{"compound": "rutile-type SiO₂", "method": "GGA-PBE", "conventional cell volume [Å³]": 48.28, "number of formula units Z": 2}